Simulation summary

DFT-r2SCAN predicts that Ce3Pu2O9 (I-4m2) has a magnitude of ms(Ce) with SOC of 0.21 μ_B, a magnitude of ms(Pu) with SOC of 3.75 μ_B and a net spin magnetisation including spin-orbit coupling of 9.56 μB per formula unit.
r²SCAN+rVV10 gives Rb2HfI2Cl4 (I4/mmm) an electron eff. mass (ab plane) of 2.3 m_0 and a me*[001] of 0.95 m_0.
DFT-HSE06 gives Pb3Sc4O9 (R-3) a lowest ω_opt(Γ) (< 0 if imaginary) of -128.0 cm-1.
r²SCAN+U predicts that HfV2O7 (Pa-3) has a density of 3.73 g/cm3 and a ΔE vs. competing phases of -39 meV per atom.
r²SCAN and r²SCAN+rVV10 gives AgInSnSe4 (I-4) (remark: signs depend on the cell's orientation) an electronic contribution to the Pockels coefficient r41 of -4.19 pm/V, an electronic contribution to the Pockels coefficient r63 of -4.24 pm/V, an electronic contribution to the Pockels coefficient r51 of 2.26 pm/V and an electronic contribution to the Pockels coefficient r13 of 2.29 pm/V.
r²SCAN with spin–orbit coupling predicts that C12H9BrCl2N2O4 (P-1) has a spin splitting of the valence band of 0.00 meV, a valence-band spin-splitting strength αv of 0.00 eV Å, a spin splitting of the conduction band of 0.00 meV and a conduction band spin splitting parameter αc of 0.00 eV Å.
DFT-r2SCAN predicts that SrCu9Si4 (I4/mcm) has a mean imaginary part of the interband dielectric function from 800 to 2500 nm of 40.
DFT-r2SCAN gives CuMg4Zn4Be6AlTe16 (I-4) an atomic volume of 27 Å³/atom.